compound & symmetry & method & longest distance from Ir to its first shell of neighbours [Å] \\
\hline
Ba-Ir-Cu-Al compound Ba2IrCuAl4 & Amm2, no. 38 & r2SCAN meta-GGA & 2.542 \\